Computed values

crystal & symmetry & system & theory & remark & result \\
\hline
trigonal Ge1 Si4 Sn1 & P3m1, no. 156 & - & r2SCAN & - & lowest optical phonon at the zone centre (negative if imaginary) 63.63 cm⁻¹; mean lattice thermal conductivity at 300 K 49.13 W/(m K); lattice thermal conductivity across the c axis at 300 K 56.32 W/(m K); lattice thermal conductivity along the c axis at 300 K 34.77 W/(m K); mean lattice thermal conductivity at 300 K with a single isotope of each element 59.40 W/(m K) \\
I2Br & C2 & +2% uniaxial strain along [010] & HSE06+D3 & doubtful: it relaxed to a cell whose proportions differ from the given one's by over 8% & lowest optical phonon at the zone centre (negative if imaginary) 19.20 cm⁻¹ \\